First-principles data

HfO₆Zr₂ (space group P4₂/nmc) by r2SCAN meta-GGA => cell volume (Z = 2) 202.1 Å³
SeZn (space group P6₃/mmc) by GGA-PBEsol => conventional cell volume 75.19 Å³, number of atoms in the cell 4
BaO₄ (space group P2/m) by r2SCAN+D3(BJ) => volume of the unit cell 76.13 Å³, number of atoms in the cell 5
FO₂Pa (space group Pnma) by r2SCAN meta-GGA => cell volume (16 atoms) 196.5 Å³
AuIn₄Ni₆Pd (space group Pmm2) by SevenNet-0 (machine-learned potential) => unit cell volume (12 atoms) 199.8 Å³
Cs₄F₆Sn (space group Cm) by rVV10 => unit cell volume 544.7 Å³, number of atoms in the cell 22, volume per atom 24.76 Å³
As₄HfMg₂Si (space group I4̄) by SevenNet-l3i5 (machine-learned potential) => unit-cell volume 419.6 Å³, number of formula units Z 2
AgAu (space group R3̄m) by GGA-PBE => conventional cell volume (hexagonal axes, 6 atoms) 107.1 Å³